We ran DFT-r2SCAN on orthorhombic lanthanum copper germanide La2Cu5Ge3 in Ibam and found that its unscreened plasma energy of free electrons is 3.15 eV, its least unscreened plasma energy over polarisations is 3.07 eV, its lowest plasmon is 14.06 eV, its plasmonic quality −ε1/ε2 at 633 nm is 0.18, its sunlight absorbed by an opaque piece is 42 % and its daylight through a 10 nm film is 37 %.